First-principles data

crystal	space group	method	lowest zone-center optical phonon frequency (negative if imaginary) [cm⁻¹]
Cd2Hg4STe5	P3m1	DFT (r2SCAN)	13.66